Compound  Symmetry  Case  Functional  Remark  Electron effective mass [electron masses]
orthorhombic Mg2CdZnTe4  Pmm2, No. 25  -  LDA  -  0.11
monoclinic bismuth niobate  C2/c, No. 15  -  GGA-PBEsol  -  1.12
rhombohedral C4F6  R-3m, No. 166  under 3 GPa pressure  r2SCAN+D3(BJ)  doubtful  3.97
monoclinic Y2ZnSnN4  Pm, No. 6  -  HSE12s  -  0.17
monoclinic V2O3(SeO3)2  P21/c, No. 14  -  r2SCAN+rVV10  -  6.00
beta-lead(II) oxide  Pbcm, No. 57  +2.4% (100) biaxial strain  MGGAC  -  0.34
monoclinic LiCaNpN3  P21/m, No. 11  -  r²SCAN  -  11.00
trigonal Ca3Mg6Sb2PAs3  P31m, No. 157  -  HSE  -  0.34
AgAuIn2O4  P2/m  -  HSE  -  0.48
rhombohedral yttrium(III) selenide  R-3c, No. 167  -  LDA (VWN)  -  0.86
LiCd2GaS4  I-42m  -  r²SCAN  -  0.24
monoclinic cesium dimolybdate  C2/m, No. 12  -  r2SCAN+rVV10  -  4.60
double perovskite La2CoPtO6  -  -  r2SCAN+U  -  2.50
orthorhombic CdVO3Cl  Pnma, No. 62  -  r2SCAN+rVV10, without spin-orbit coupling, over all directions  -  8.00
orthorhombic RbCdZrF7  Cmcm, No. 63  -  r²SCAN  -  0.64
orthorhombic BaSrHfS4  Cmmm, No. 65  -  r²SCAN  doubtful  0.27